Computed values

Q: What does r2SCAN+rVV10 give for Hg₃PaSe₂F₆ in C2/m?
A: The effective hole mass for density of states calculations is 8.1 mₑ, the hole effective density of states (Nv) at 300 K is 5.8e+20 cm^-3 and the separation of the two highest valence bands in the VBM spin channel is 1.42 eV.

Q: What does r2SCAN+U+rVV10 give for Mn(OH)Br in C2/m?
A: The effective hole mass for density of states calculations is 12 mₑ, the hole effective density of states (Nv) at 300 K is 1e+21 cm^-3 and the separation of the two highest valence bands in the VBM spin channel is 0.01 eV.

Q: What does r2SCAN+rVV10 give for Sc₂S₂BrCl in Pmm2?
A: The effective hole mass for density of states calculations is 1.3 mₑ, the hole effective density of states (Nv) at 300 K is 3.7e+19 cm^-3 and the valence-band separation E_v1 − E_v2 is 0.07 eV.

Q: What does r2SCAN+U+rVV10 give for PbMnGe₂Cl₈ in P-1?
A: The effective hole mass for density of states calculations is 4.9 mₑ, the hole effective density of states (Nv) at 300 K is 2.7e+20 cm^-3 and the separation of the two highest valence bands in the VBM spin channel is 0.14 eV.

Task: estimate the DFT-r2SCAN result for PbSO₄ in Pnma.
Answer: effective hole mass for density of states calculations 5.3 mₑ, hole effective density of states (Nv) at 300 K 3.1e+20 cm^-3 and valence-band separation E_v1 − E_v2 0.00 eV

Task: estimate the r2SCAN+rVV10 result for CdSnCl₄ in P2/m.
Answer: effective hole mass for density of states calculations 3.9 mₑ, hole effective density of states (Nv) at 300 K 1.9e+20 cm^-3 and valence-band separation E_v1 − E_v2 1.38 eV

Task: estimate the r2SCAN+rVV10 result for CrPSe₄ in C2/m.
Answer: effective hole mass for density of states calculations 1.5 mₑ, hole effective density of states (Nv) at 300 K 4.7e+19 cm^-3 and separation of the two highest valence bands in the VBM spin channel 0.04 eV

Task: estimate the r2SCAN+rVV10 result for C₁₀H₆N₄O₅Zn in P-1.
Answer: effective hole mass for density of states calculations 8.3 mₑ, hole effective density of states (Nv) at 300 K 6e+20 cm^-3 and valence-band separation E_v1 − E_v2 0.12 eV